First-principles data

Formula; Space group; Method; Remark; κ_ph ∥ c at 300 K [W/(m K)]
InSiCN; P3m1; r2SCAN; doubtful; 93.89
SnHg2SiAs4; I-4, #82; PBEsol; doubtful; 1.035